Calculated properties

AlCoMnNb [F4̄3m, No. 216] | r2SCAN | theoretical dE_g^dir/d ln V: 0.64 eV | B: 217 GPa
CaTi₄As₆O₂₄ [R3̄, No. 148] | r2SCAN | theoretical dE_g^dir/d ln V: -3.35 eV | B: 58.3 GPa
ReNaKH₉ [Pnma, No. 62] | r2SCAN | theoretical dE_g^dir/d ln V: 1.16 eV | B: 23.5 GPa
zinc antimonate [P4₂/mnm, No. 136] | r2SCAN | theoretical dE_g^dir/d ln V: -10.2 eV | B: 194 GPa
yttrium manganite [P2₁/m, No. 11] | r2SCAN+U | theoretical dE_g^dir/d ln V: -1.56 eV | d ln μ/d ln V of the magnetic moment μ: 0.12 | B: 110 GPa